HfO₂(010) [Pbca]/Ru(101̄1) [P6₃/mmc] | r²SCAN+rVV10 (remark: an idealized interface; this method failed its lab check) | inverse interface capacitance with frozen ions -0.8 m²/F | added equivalent oxide thickness with frozen ions -0.3 Å
Ir(100) [Fm3̄m]/PbS(100) [Fm3̄m] | r²SCAN+rVV10 | shortest distance across 2.37 Å
ZrNi₁₅Ge₄ (P4/mmm, #123) | r2SCAN | electrons per atom (filled shells, Zr 4d) 3.3 | band centre from the Fermi level (filled shells, Zr 4d) -3.24 eV | electrons per atom (filled shells, Ni 3d) 8.9 | band centre from the Fermi level (filled shells, Ni 3d) -1.99 eV | electrons per atom (filled shells, Ge 4s) 1.5 | band centre from the Fermi level (filled shells, Ge 4s) -9.82 eV
L21 Pd₂TiAl | r2SCAN | states at the Fermi level per eV per atom of its element (Pd 4d) 0.41 | states at the Fermi level per eV per atom of its element (Ti 3d) 1.77 | states at the Fermi level per eV per atom of its element (Al 3p) 0.44
Ir (P63/mmc) | r2SCAN | plasma energy 8.9 eV | root mean square Fermi speed 0.67 ×10⁶ m/s | coupling weighted logarithmic mean phonon energy 17 meV | coupling weighted root mean square phonon energy 18 meV | lambda times mean square phonon energy 160 meV² | phonon energy below which half of lambda lies 17 meV
Hf₃NiPt₂Zn₃ (P6̄2m, #189) | r2SCAN | states at Fermi level with spin-orbit coupling 0.53 per eV per atom | cohesive energy with spin-orbit coupling 4.88 eV/atom
Ba₄Mg(CN₂)₄F₂ (P2₁/c, #14), free holes | r²SCAN with spin–orbit coupling | highest power factor over relaxation time (300 K) 7.4 ×10¹⁰ W/(m K² s) | highest power factor over relaxation time (600 K) 11 ×10¹⁰ W/(m K² s) | highest power factor over relaxation time (900 K) 11 ×10¹⁰ W/(m K² s)
Sr₂IrPt₃Sb₄ (P4̄m2, #115) | r2SCAN | permittivity at 633 nm (ε1) -3.0 | permittivity at 633 nm (ε2) 12
PbGe₂Si₂ (R3m, #160) | LDA (remark: doubtful: it includes the strain energy of another functional's geometry) | formation energy 0.26 eV per atom
InGaP₂(100) [P4̄m2] [zincblende (110)]/AlGa₃N₄(010) [Cm] [wurtzite (11-20)] | r²SCAN+rVV10 | work of separation 1.33 J/m² | shortest distance across 1.76 Å | interface dipole 0.46 eV
AlAg₅Zn₂ (I4/mmm, #139), using the MgAg₅Zn₂ cell parameters | PBEsol (remark: doubtful: the k-mesh, or the interpolation on it, may be too coarse) | density of states within about 0.2 eV of the Fermi level 0.232 states/eV per atom
Hf₂Ru₃Sn (P4/mmm, #123) | r2SCAN | theoretical band gap with spin-orbit coupling 0.00 eV
Ni₂Pt₃O₈ (C2/m, #12) | r²SCAN+U | electrons per atom (filled shells, Ni 3d) 8.2 | band centre from the valence band top (filled shells, Ni 3d) -3.77 eV | electrons per atom (filled shells, Pt 5d) 7.6 | band centre from the valence band top (filled shells, Pt 5d) -4.12 eV | electrons per atom (filled shells, O 2p) 4.9 | band centre from the valence band top (filled shells, O 2p) -4.43 eV
ZrAlSb₂ (Amm2, #38) | r2SCAN | elastic constant (C11) 141 GPa | elastic constant (C12) 69.1 GPa | elastic constant (C13) 51.4 GPa | elastic constant (C22) 152 GPa | elastic constant (C23) 26.7 GPa | elastic constant (C33) 151 GPa
Y₂ZnSb (Amm2, #38) | r²SCAN-L | formation energy -0.79 eV per atom
La₂Ni₂Zn (Immm, #71) | r2SCAN | mean interband ε2 from 800 to 2500 nm 39
Nb₄Mn (I4/m, #87), (001) plane strained biaxially by +3% | r2SCAN | volume 17.0 Å³ per atom
Nb₆FeCo (Pm3̄, #200) | r2SCAN | states at the Fermi level 0.92 per eV per atom
FeRh₂In (P4/mmm, #123), under an applied pressure of 6 GPa | r2SCAN | lowest optical phonon at the zone centre (negative if imaginary) 142.8 cm⁻¹
Si, Bᵢ diffusion, +1 charge state | RPA+ on r²SCAN's orbitals | migration barrier (in all three dimensions) 0.59 eV
Re₄Si₇ (Cm, #8) | HSE06 with spin–orbit coupling | undoped Seebeck coefficient with scattering by density of states (300 K) 270 μV/K | undoped Seebeck coefficient with scattering by density of states (600 K) 105 μV/K | undoped Seebeck coefficient with scattering by density of states (900 K) 68 μV/K
Ba₂Au₃Sn₄Sb (P4̄m2, #115) | r2SCAN | width of hyperbolic range 0.00 eV | mean interband ε2 from 800 to 2500 nm 32
LaRh6Si3Sb (P-6m2), Pb substituting for Si, 1 in 9 | PBEsol | substitution energy 2.23 eV
beta-Ga₂O₃ | r2SCAN | formation energy -2.09 eV per atom [expt.: formation enthalpy -259.9 kcal/mol, or -2.254 eV/atom (298 K)]